Calculated properties

Compound & Symmetry & Theory & Result \\
\hline
Mg2Cu3Si & P63/mmc & DFT (r2SCAN) & energy above hull 0.0 meV/atom; cohesive energy 3.54 eV/atom; states at Fermi level 0.21 per eV per atom; unenhanced Sommerfeld coefficient 2.88 mJ/(mol K²); density 5.29 g/cm³ \\
Mg6Ga5 & C2/m & DFT (r2SCAN) & energy above hull 124 meV/atom; cohesive energy 2.27 eV/atom; states at Fermi level 0.34 per eV per atom; unenhanced Sommerfeld coefficient 8.9 mJ/(mol K²); density 3.71 g/cm³ \\
Ba$_{10}$Bi$_4$O$_3$ & I4/mmm, No. 139 & r2SCAN+rVV10 & energy above hull 20 meV/atom; cohesive energy 4.15 eV/atom; states at Fermi level 0.44 per eV per atom; unenhanced Sommerfeld coefficient 17.7 mJ/(mol K²); density 6.52 g/cm³; formation energy with spin-orbit coupling -1.724 eV/atom \\
LaZnIn & P6$_3$/mmc, No. 194 & DFT (r2SCAN) & energy above hull 96 meV/atom; cohesive energy 3.10 eV/atom; states at Fermi level 0.27 per eV per atom; unenhanced Sommerfeld coefficient 1.92 mJ/(mol K²); density 6.99 g/cm³ \\
V2Ir3Al & P4/mmm & DFT (r2SCAN) & energy above hull 27 meV/atom; cohesive energy 6.44 eV/atom; states at Fermi level 0.57 per eV per atom; unenhanced Sommerfeld coefficient 8.04 mJ/(mol K²); density 14.28 g/cm³; formation energy with spin-orbit coupling -0.710 eV/atom \\
IrZnBi & I4/mmm, No. 139 & DFT (r2SCAN) & energy above hull 137 meV/atom; cohesive energy 3.67 eV/atom; states at Fermi level 0.37 per eV per atom; unenhanced Sommerfeld coefficient 2.64 mJ/(mol K²); density 13.65 g/cm³; formation energy with spin-orbit coupling 0.032 eV/atom \\
Sr$_2$Rh$_3$Ge$_2$ & Pmma, No. 51 & DFT (r2SCAN) & energy above hull 70 meV/atom; cohesive energy 4.59 eV/atom; states at Fermi level 0.50 per eV per atom; unenhanced Sommerfeld coefficient 8.19 mJ/(mol K²); density 6.87 g/cm³ \\
Ni3Pt & C2/m & DFT (r2SCAN) & energy above hull 24 meV/atom; cohesive energy 4.98 eV/atom; states at Fermi level 0.75 per eV per atom; unenhanced Sommerfeld coefficient 7.04 mJ/(mol K²); density 12.83 g/cm³; formation energy with spin-orbit coupling -0.065 eV/atom \\
SrSc$_2$Pt$_9$ & R$\bar{3}$m, No. 166 & DFT (r2SCAN) & energy above hull 183 meV/atom; cohesive energy 5.90 eV/atom; states at Fermi level 0.80 per eV per atom; unenhanced Sommerfeld coefficient 22.6 mJ/(mol K²); density 14.89 g/cm³; formation energy with spin-orbit coupling -0.805 eV/atom \\
FeVTe$_3$ & P2$_1$/m, No. 11 & r2SCAN+rVV10 & energy above hull 65 meV/atom; cohesive energy 3.78 eV/atom; states at Fermi level 0.18 per eV per atom; unenhanced Sommerfeld coefficient 2.15 mJ/(mol K²); density 6.29 g/cm³; formation energy with spin-orbit coupling -0.300 eV/atom \\
La2AuZnGe2 & Pmm2 & DFT (r2SCAN) & energy above hull 25 meV/atom; cohesive energy 4.28 eV/atom; states at Fermi level 0.53 per eV per atom; unenhanced Sommerfeld coefficient 7.50 mJ/(mol K²); density 7.99 g/cm³; formation energy with spin-orbit coupling -0.878 eV/atom \\
LaPt2Al4Si & P4/nmm & DFT (r2SCAN) & energy above hull 0.0 meV/atom; cohesive energy 5.32 eV/atom; states at Fermi level 0.38 per eV per atom; unenhanced Sommerfeld coefficient 7.12 mJ/(mol K²); density 7.44 g/cm³; formation energy with spin-orbit coupling -1.021 eV/atom \\
Ca$_6$Al$_2$Sb & Immm, No. 71 & DFT (r2SCAN) & energy above hull 96 meV/atom; cohesive energy 2.87 eV/atom; states at Fermi level 0.64 per eV per atom; unenhanced Sommerfeld coefficient 13.50 mJ/(mol K²); density 2.40 g/cm³; formation energy with spin-orbit coupling -0.401 eV/atom \\
YMg3Ag2 & P6/mmm & DFT (r2SCAN) & energy above hull 45 meV/atom; cohesive energy 2.68 eV/atom; states at Fermi level 0.56 per eV per atom; unenhanced Sommerfeld coefficient 7.86 mJ/(mol K²); density 4.83 g/cm³ \\
Y$_{15}$HfO$_{24}$ & C2, No. 5 & DFT (r2SCAN) & energy above hull 27 meV/atom; cohesive energy 7.23 eV/atom; states at Fermi level 0.11 per eV per atom; unenhanced Sommerfeld coefficient 10.4 mJ/(mol K²); density 5.32 g/cm³; formation energy with spin-orbit coupling -3.820 eV/atom \\
HfFe$_4$As$_2$ & P4$_2$/mnm, No. 136 & DFT (r2SCAN) & energy above hull 91 meV/atom; cohesive energy 4.67 eV/atom; states at Fermi level 0.59 per eV per atom; unenhanced Sommerfeld coefficient 9.66 mJ/(mol K²); density 9.42 g/cm³; formation energy with spin-orbit coupling -0.277 eV/atom \\